yttrium silver sulfide YAgS2 in P2/m by DFT (r2SCAN) => bulk modulus 55 GPa
Hg3O2(SO4) in P3121 by hybrid DFT (HSE06) => computed layer band gap 2.43 eV
TlCdSnCl5 in C2/c by r2SCAN+rVV10 => volume 30.8 Å³/atom
Sr6Mg23 in Fm-3m, (111) surface by DFT (r2SCAN) => surface energy 0.68 J/m2
lanthanum platinum selenide La3PtSe2 in Immm by r2SCAN+rVV10 => colour CIELAB (L*) 53, colour CIELAB (a*) 3, colour CIELAB (b*) -3, colour CIELAB (C*) 5
La2YAu intermetallic in Imm2 by DFT (r2SCAN) => resistivity times mean free path along worst axis 22.4 ×10⁻¹⁶ Ω m²
barium nickel tantalum oxide Ba4NiTa10O30 in C2 by hybrid DFT (HSE06) => computed band gap 3.93 eV
bismuth selenide Bi2Se3 in P21/m, (100) biaxial strain, ε = -1.5% by DFT (r2SCAN) => lowest optical phonon at the zone centre (negative if imaginary) 37.93 cm⁻¹, mean electronic relative permittivity 12.89, long-wavelength refractive index (mean over directions) 3.591; vs experiment: unstrained Bi2Se3 (R-3m): electronic permittivity = 29 (in the basal plane)
La3Ni2Cu4 intermetallic in C2/m by DFT (r2SCAN) (remark: metallic, and in good metals electrons carry most of the heat) => bulk over shear modulus 6.38, longitudinal sound speed 3.59 km/s, transverse sound speed 1.29 km/s, mean sound speed 1.47 km/s, Debye temperature 161 K, minimum lattice thermal conductivity 0.47 W/(m K)
CuGaTiTe3 in P21/m by r2SCAN+rVV10 => absorption of a small sphere in water (400 to 700 nm) 13 μm²/μm³, absorption of a small sphere in water (700 to 1350 nm) 3.2 μm²/μm³
BaSr2Ga4 intermetallic in Immm, (013)-oriented surface, terminated by Sr over Ga by DFT (r2SCAN) => work function 2.42 eV
L11 PtCu in R-3m by DFT (r2SCAN) => vibrational free energy (50 K) 26 meV/atom, vibrational free energy (100 K) 21 meV/atom, vibrational free energy (200 K) 0.0 meV/atom, vibrational free energy (298 K) -33 meV/atom, vibrational free energy (600 K) -178 meV/atom, vibrational free energy (1000 K) -430 meV/atom
WCr3Ni12 intermetallic in P4/mmm by DFT (r2SCAN) => computed band gap with spin-orbit coupling 0.00 eV
magnesium nickel phosphide Mg3Ni20P6 in Fm-3m by DFT (r2SCAN) => bulk modulus 189 GPa
Ba3PdAu intermetallic in C2/m by DFT (r2SCAN) => reflectance (450 nm) 37 %, reflectance (550 nm) 38 %, reflectance (633 nm) 37 %, reflectance (650 nm) 37 %
Ga2Al5P4As3 in R3m, +1% biaxial strain in the (10-10) plane by DFT (PBEsol) => mean electron effective mass 0.34 m_e
ordered CuIn0.5Al0.5Se2 in I-4, Si_{Al}, at the allowed chemical potentials that minimize its formation energy by r2SCAN with HSE06 band edges => formation energy with Fermi level at valence band top (charge +1) -0.31 eV, formation energy with Fermi level at valence band top (charge 0) 1.15 eV, formation energy with Fermi level at valence band top (charge -1) 3.14 eV
NaTlCdTe2 in C2/m by r2SCAN+rVV10 => field gradient Vzz (Na) -0.49 ×10²¹ V/m², field gradient's asymmetry (Na) 0.52, quadrupole coupling size (Na) 1.24 MHz, highest NQR line (Na) 0.649 MHz, field gradient Vzz (Tl) 1.19 ×10²¹ V/m², field gradient's asymmetry (Tl) 0.70
lithium cadmium chloride Li3Cd2Cl7 in Cmc21 by DFT (r2SCAN) => energy above hull 39 meV/atom, cohesive energy 3.02 eV/atom, density 3.16 g/cm³
Hf3Si5 in Cmcm, compare: mixture by BEEF-vdW against the same mixture relaxed again => energy in BEEF-vdW above the mixture of its competing phases 1 meV per atom
strontium neptunium nitride Sr2Np2N5 in Ima2 by DFT (r2SCAN) => largest spin moment within a sphere 1.71 μB, best other order less best altermagnet -13 meV per magnetic atom
PtxAg1−xS (x = 0.867) in P42/mmc, chemically disordered alloy by DFT (r2SCAN) => mixing energy 10.5 meV/atom, interaction parameter 0.182 eV per shared site, net spin moment 0.00 μB/atom, density 9.34 g/cm³, volume above Vegard's law 0.0 %
ZnB2S4O16 in P21/c by DFT (r2SCAN) => static dielectric constant 5.5
Sn/BP (110) metal-semiconductor junction by r2SCAN with HSE06 band edges (remark: this method failed a lab check: a barrier's change between two contacts on one III–V crystal; this method failed a lab check: a barrier's change between two nitrides or other such compounds on Si or Ge) => electron barrier 1.50 eV, hole barrier 0.44 eV